Crystal  Space group  Theory  Result
Sc3BN4  #12  DFT (PBEsol)  unit cell volume 160.8 Å³; number of formula units Z 2
MgZn2Te3 (magnesium zinc telluride)  #144  r2SCAN+rVV10  unit cell volume (Z = 3) 537.8 Å³; volume per atom 29.88 Å³
chalcopyrite AgGaTe2  -  r2SCAN meta-GGA  unit cell volume 490.4 Å³; number of formula units Z 4
SnGeSi4N8  #6  r2SCAN meta-GGA  unit cell volume (14 atoms) 163.0 Å³
Sr-Y-Ni compound Sr8YNi  #164  r2SCAN meta-GGA  unit cell volume 975.2 Å³; number of atoms in the cell 20
Ag-Al compound AgAl4  #12  PET-MAD-S 1.6 (machine-learned potential)  unit cell volume (10 atoms) 161.5 Å³; volume per atom 16.15 Å³
Mo-Co compound MoCo2  #63  HSE06 hybrid DFT  unit cell volume 138.7 Å³; number of formula units Z 4; volume per atom 11.55 Å³
YCrTeO6  P-31c  r2SCAN+U  unit cell volume 220.9 Å³; number of atoms in the cell 18